First-principles data

- cubic barium zirconium oxide, (110) biaxial strain, ε = +2%: PBEsol (remark: doubtful) static dielectric constant κ 91.4 [measured: unstrained BaZrO3 (Pm-3m): static permittivity = 39]